crystal, symmetry, theory, calculated E_g (with SOC) [eV]
Ca2HfZrSb4 (calcium hafnium zirconium antimonide), #10, HSE, 0.00
W3B (tungsten boride), #63, r²SCAN, 0.00
Ba-Al-Sn compound Ba2AlSn3, #8, r²SCAN, 0.00
Ti-Ir-Au compound Ti2Ir2Au, #127, r²SCAN, 0.00
Ca-Pd-Bi compound CaPd2Bi, #225, r²SCAN, 0.00
Cs3AgPb2Br9 (cesium silver lead bromide), #164, r2SCAN+rVV10, 0.00
Cs-Na-Au compound CsNa5Au2, #71, HSE, 0.00
TaMoCo4, P-3m1, r²SCAN, 0.00